At the PET-OMAD-S (machine-learned potential) level, AuSb2 (Fm-3m) shows a unit cell volume (12 atoms) of 310.5 Å³ and a volume per atom of 25.88 Å³. According to BEEF-vdW, Ba3Sr (Pm-3m) has a unit cell volume (4 atoms) of 247.8 Å³ and a volume per atom of 61.96 Å³. According to r²SCAN, HfO6Si2 (C222) has a unit cell volume of 302.5 Å³ and a number of formula units Z of 2. According to N12, AlCoSi (F-43m) has a unit cell volume (Z = 4) of 158.9 Å³. At the r²SCAN level, La2IrAg (P21/m) shows a unit cell volume of 215.3 Å³ and a number of atoms in the cell of 8. According to r²SCAN, Er2RuIr (P4/mmm) has a unit cell volume (Z = 1) of 75.60 Å³ and a volume per atom of 18.90 Å³. According to MACE-MPA-0 (machine-learned potential), La2O7ScTa (Cmmm) has a unit cell volume (Z = 2) of 319.0 Å³ and a volume per atom of 14.50 Å³. At the PET-OMat-S+D3(BJ) (machine-learned potential) level, AgIn2LiTe4 (P1) shows a unit cell volume (Z = 2) of 521.9 Å³.